First-principles data

## CaLaRu2Sn2 (P4mm, no. 99)
r²SCAN results
mean interband ε2 from 800 to 2500 nm: 20

## ordered Hf0.5Ti1.5Ru (P4/mmm, no. 123)
r²SCAN results
mean interband ε2 from 800 to 2500 nm: 37

## Y3Pt2Ge4 (C2/m)
r²SCAN results
mean interband ε2 from 800 to 2500 nm: 32

## La7C2Bi3 (Cmmm, no. 65)
r2SCAN+rVV10 results
mean interband ε2 from 800 to 2500 nm: 20

## RuIr4Ga5 (P4/mmm, no. 123)
r²SCAN results
mean interband ε2 from 800 to 2500 nm: 22

## Mg2Pt9Ge (P4/mmm, no. 123)
r²SCAN results
mean interband ε2 from 800 to 2500 nm: 34

## MgPtGa5 (P4/mmm)
r²SCAN results
mean interband ε2 from 800 to 2500 nm: 60

## Ti5TaCo4 (P4/mmm, no. 123)
r²SCAN results
mean interband ε2 from 800 to 2500 nm: 32

## TiMo2Sn (Ama2, no. 40)
r²SCAN results
mean interband ε2 from 800 to 2500 nm: 51

## La2YCBi (P4/mmm, no. 123)
r2SCAN+rVV10 results
mean interband ε2 from 800 to 2500 nm: 19

## CaRuB4 (Cmmm, no. 65)
r²SCAN results
mean interband ε2 from 800 to 2500 nm: 14

## Ca2Pd2Bi (Immm)
r²SCAN results
mean interband ε2 from 800 to 2500 nm: 13